Simulation summary

TaSbO4 (Pna21), element: O; r2SCAN; average screening-induced shift of the oxygen 1s level 1.29 eV
AgReO4 (Cmcm), element: O; r2SCAN; average screening-induced shift of the oxygen 1s level 1.23 eV